First-principles data

crystal  space group  theory  bulk modulus [GPa]  experimental value
Hf5ZrN6  P-3m1  DFT (r2SCAN)  270  -
IrNiSrO6  P312, #149  r²SCAN+U  112  -
Sn2Cu2Li3Na  P3m1, #156  DFT (r2SCAN)  31  -
Sc4RuPd2In  R-3m  DFT (r2SCAN)  109  -
ZnCuZr2  P4/mmm, #123  DFT (r2SCAN)  118  -
dirubidium telluride  P6_3/mmc, #194  r²SCAN+rVV10  16  -
TiCu2  P6/mmm  DFT (r2SCAN)  150  -
BeCdSe2  Pna2_1, #33  DFT (r2SCAN)  64  -
In3NP2  P3m1  DFT (PBEsol)  77  -
Y2CaSe3  P-3m1, #164  DFT (r2SCAN)  70  -
barium indium niobate  Fm-3m, #225  r²SCAN+rVV10  162  -
CaPdSi  Imm2  DFT (r2SCAN)  91  -
InPt2CaGe  P4/nmm, #129  DFT (r2SCAN)  106  -
La2Ru3  Cmce  DFT (r2SCAN)  101  -
Al3In2AsSb4  R3m, #160  DFT (r2SCAN)  53  -
PaFrS3  Pm-3m, #221  r²SCAN+rVV10  70  -
Sn2CuNi9  P4/mmm, #123  DFT (r2SCAN)  190  -
C15 Mo2Zr  Fd-3m, #227  LAK  182  bulk modulus = 200.4 GPa (C15, sample with 5% Mo second phase, 0.7% porosity, ultrasonic velocities)
Sn3Pt2NiSc3  P-62m, #189  DFT (r2SCAN)  127  -
KScP2O7  P21/c  DFT (r2SCAN)  44  -
InAl2Co6Hf3  Immm, #71  DFT (PBEsol)  182  -
CuRuO(AsO4)  P-1  DFT (r2SCAN)  137  -
vanadium dibromide  P-3m1, #164  r²SCAN+U+rVV10  23  bulk modulus = 23.9 GPa
In2Mg  Immm, #71  DFT (r2SCAN)  46  -